Calculations on Sr4InSi3 in Pmm2 with r²SCAN yield a distance to the convex hull of 20 meV/atom, an E_coh per atom of 3.48 eV atom⁻¹, a DOS at EF of 0.22 per eV per atom, a γ_band of 4.16 mJ/(mol K²) and a theoretical density of 3.81 g/cm3.
With PBEsol+DMFT, we obtain for Co3Pd4Ni in Pmm2 a Sommerfeld parameter γ of 295.92 mJ/(mol K²).
With r²SCAN, we obtain for Sc3Ag4Ge2Si2 in Immm a distance to the convex hull of 79 meV/atom, an E_coh per atom of 4.10 eV atom⁻¹, a DOS at EF of 0.24 per eV per atom, a γ_band of 6.2 mJ/(mol K²) and a theoretical density of 6.45 g/cm3.
Calculations on Ta2BeP in P21/m with r²SCAN yield a distance to the convex hull of 0.0 meV/atom, an E_coh per atom of 6.48 eV atom⁻¹, a DOS at EF of 0.42 per eV per atom, a γ_band of 3.96 mJ/(mol K²), a theoretical density of 12.48 g/cm3 and an E_form (SOC) of -0.708 eV atom⁻¹.
Calculations on InAl(BO3)2 in R-3 with r2SCAN, harmonic yield a first phonon band gap edge ratio from r2SCAN (upper/lower, 1 when there is no gap) of 1.13, a r2SCAN zero-point vibrational energy of 106.2 meV/atom and a r2SCAN vibrational entropy at 298 K of 121 J/(mol K).
With r²SCAN, we obtain for Ba3Sc2NbO9 in P-3m1 a distance to the convex hull of 32 meV/atom, an E_coh per atom of 6.38 eV atom⁻¹, a DOS at EF of 0.29 per eV per atom, a γ_band of 10.3 mJ/(mol K²) and a theoretical density of 5.76 g/cm3.
Calculations on CaY5As6 in C2/m with r2SCAN+rVV10 yield a distance to the convex hull of 33 meV/atom, an E_coh per atom of 5.23 eV atom⁻¹, a DOS at EF of 0.22 per eV per atom, a γ_band of 6.2 mJ/(mol K²) and a theoretical density of 5.23 g/cm3.
Calculations on tetragonal SnTiO3 with PET-OMAD-S (machine-learned potential) yield an average linear CTE at 300 K of 5.221 ×10⁻⁶ K⁻¹, a thermodynamic Grüneisen parameter γth at 300 K of 0.372, a Cp(300 K) of 101.80 J/(mol K) and a standard entropy at 298.15 K of 121.95 J/(mol K).
With r²SCAN, we obtain for BaNi3Ga2 in C2/m a distance to the convex hull of 62 meV/atom, an E_coh per atom of 3.91 eV atom⁻¹, a DOS at EF of 0.54 per eV per atom, a γ_band of 7.68 mJ/(mol K²) and a theoretical density of 6.78 g/cm3.
Calculations on YPd8Pt4 in I4/mmm with r²SCAN yield a distance to the convex hull of 55 meV/atom, an E_coh per atom of 4.88 eV atom⁻¹, a DOS at EF of 1.06 per eV per atom, a γ_band of 32.4 mJ/(mol K²), a theoretical density of 13.33 g/cm3 and an E_form (SOC) of -0.294 eV atom⁻¹.
Calculations on Ca3Pt3Tl2Pb in Amm2 with r²SCAN yield a distance to the convex hull of 2 meV/atom, an E_coh per atom of 4.12 eV atom⁻¹, a DOS at EF of 0.40 per eV per atom, a γ_band of 8.55 mJ/(mol K²), a theoretical density of 10.57 g/cm3 and an E_form (SOC) of -0.734 eV atom⁻¹.
Calculations on VNi3Se4 in P-43m with PBEsol+DMFT yield a Sommerfeld parameter γ of 42.224 mJ/(mol K²).